Task: estimate the HSE06 result for Hf3SiO8 [I-42m].
Answer: total spin moment 0.00 μB/formula unit